Calculated properties

When Nb4Mo (I4/m) is calculated with r2SCAN (remark: metallic, and in good metals electrons carry most of the heat), the Wiedemann–Franz electronic thermal conductivity at room temperature is 42 W/m-K, the ratio of bulk to shear moduli (K/G) is 5.47, the longitudinal wave velocity is 5.16 km s⁻¹, the transverse elastic wave velocity vt is 1.98 km s⁻¹, the Debye sound velocity vD is 2.24 km s⁻¹, the T_Debye is 257 K and the minimum lattice thermal conductivity κ_min is 0.75 W/m-K. When L12 TiIr₃ (temperature: 300 K) is calculated with r2SCAN (remark: metallic, and in good metals electrons carry most of the heat; the lattice part leaves out scattering by electrons, so may be too high), the Wiedemann–Franz electronic thermal conductivity at room temperature is 55 W/m-K, the phononic part of the thermal conductivity is 16 W/m-K, the phonon thermal conductivity of the isotopically pure crystal is 16 W/m-K, the polycrystalline lattice thermal conductivity (100 nm grain size) is 9.8 W/m-K, the thermal diffusivity α (lattice only) is 5.8 mm²/s, the volumetric heat capacity at constant volume is 2.75 MJ/(m³ K) and the Cv-weighted anharmonic phonon linewidth as % of frequency is 0.75. We ran r2SCAN on Ti5Rh3 (P4/mmm) (remark: metallic, and in good metals electrons carry most of the heat) and found that its electronic thermal conductivity at room temperature from the Wiedemann–Franz law (PBEsol) is 15 W/m-K, its ratio of bulk to shear moduli (K/G) is 2.66, its longitudinal wave velocity is 5.96 km s⁻¹, its transverse elastic wave velocity vt is 2.98 km s⁻¹, its Debye sound velocity vD is 3.35 km s⁻¹, its T_Debye is 403 K and its minimum lattice thermal conductivity κ_min is 1.1 W/m-K. We ran r2SCAN on La₅InAl₅ (P6̄m2) (remark: metallic, and in good metals electrons carry most of the heat) and found that its Wiedemann–Franz electronic thermal conductivity at room temperature is 5.2 W/m-K, its ratio of bulk to shear moduli (K/G) is 1.78, its longitudinal wave velocity is 4.27 km s⁻¹, its transverse elastic wave velocity vt is 2.42 km s⁻¹, its Debye sound velocity vD is 2.69 km s⁻¹, its T_Debye is 269 K and its minimum lattice thermal conductivity κ_min is 0.57 W/m-K. When Sc₂HfAl (P4/mmm) is calculated with r2SCAN (remark: metallic, and in good metals electrons carry most of the heat), the Wiedemann–Franz electronic thermal conductivity at room temperature is 17 W/m-K, the ratio of bulk to shear moduli (K/G) is 1.64, the longitudinal wave velocity is 5.09 km s⁻¹, the transverse elastic wave velocity vt is 2.96 km s⁻¹, the Debye sound velocity vD is 3.28 km s⁻¹, the T_Debye is 352 K and the minimum lattice thermal conductivity κ_min is 0.80 W/m-K. When YNi12B6 (R-3m) is calculated with r2SCAN (remark: metallic, and in good metals electrons carry most of the heat), the Wiedemann–Franz electronic thermal conductivity at room temperature is 30 W/m-K, the ratio of bulk to shear moduli (K/G) is 2.02, the longitudinal wave velocity is 6.83 km s⁻¹, the transverse elastic wave velocity vt is 3.73 km s⁻¹, the Debye sound velocity vD is 4.16 km s⁻¹, the T_Debye is 578 K and the minimum lattice thermal conductivity κ_min is 1.7 W/m-K. We ran r2SCAN on IrZn₂Ge (P6₃/mmc) (remark: metallic, and in good metals electrons carry most of the heat) and found that its electronic thermal conductivity at room temperature from the Wiedemann–Franz law (PBEsol) is 38 W/m-K, its ratio of bulk to shear moduli (K/G) is 2.68, its longitudinal wave velocity is 4.63 km s⁻¹, its transverse elastic wave velocity vt is 2.31 km s⁻¹, its Debye sound velocity vD is 2.59 km s⁻¹, its T_Debye is 310 K and its minimum lattice thermal conductivity κ_min is 0.83 W/m-K. When HoAu₂In (Fm3̄m) is calculated with r2SCAN (remark: metallic, and in good metals electrons carry most of the heat), the Wiedemann–Franz electronic thermal conductivity at room temperature is 38 W/m-K, the ratio of bulk to shear moduli (K/G) is 4.34, the longitudinal wave velocity is 3.19 km s⁻¹, the transverse elastic wave velocity vt is 1.34 km s⁻¹, the Debye sound velocity vD is 1.52 km s⁻¹, the T_Debye is 164 K and the minimum lattice thermal conductivity κ_min is 0.43 W/m-K. We ran r2SCAN on Pd₃Si (Pnma) (temperature: 300 K) (remark: metallic, and in good metals electrons carry most of the heat; the lattice part leaves out scattering by electrons, so may be too high) and found that its Wiedemann–Franz electronic thermal conductivity at room temperature is 30 W/m-K, its κL,a is 2.3 W/m-K, its κL along b is 3.2 W/m-K and its lattice thermal conductivity along [001] is 2.3 W/m-K. We ran r2SCAN on T2-V₅SiB₂ (remark: metallic, and in good metals electrons carry most of the heat) and found that its Wiedemann–Franz electronic thermal conductivity at room temperature is 32 W/m-K, its ratio of bulk to shear moduli (K/G) is 1.29, its longitudinal wave velocity is 9.24 km s⁻¹, its transverse elastic wave velocity vt is 5.71 km s⁻¹, its Debye sound velocity vD is 6.30 km s⁻¹, its T_Debye is 841 K and its minimum lattice thermal conductivity κ_min is 2.3 W/m-K. When MgRh₂B₂ (I4/mmm) is calculated with r2SCAN (remark: metallic, and in good metals electrons carry most of the heat), the Wiedemann–Franz electronic thermal conductivity at room temperature is 51 W/m-K, the ratio of bulk to shear moduli (K/G) is 2.21, the longitudinal wave velocity is 6.75 km s⁻¹, the transverse elastic wave velocity vt is 3.59 km s⁻¹, the Debye sound velocity vD is 4.01 km s⁻¹, the T_Debye is 527 K and the minimum lattice thermal conductivity κ_min is 1.5 W/m-K. We ran r2SCAN on LaMg2InSi (I4mm) (remark: metallic, and in good metals electrons carry most of the heat) and found that its Wiedemann–Franz electronic thermal conductivity at room temperature is 11 W/m-K, its ratio of bulk to shear moduli (K/G) is 1.72, its longitudinal wave velocity is 4.77 km s⁻¹, its transverse elastic wave velocity vt is 2.73 km s⁻¹, its Debye sound velocity vD is 3.03 km s⁻¹, its T_Debye is 313 K and its minimum lattice thermal conductivity κ_min is 0.68 W/m-K.